First-principles data

Sr<sub>2</sub>ScCrO<sub>6</sub> [C2/m] by r²SCAN+U => total magnetic moment 1.0 μB per formula unit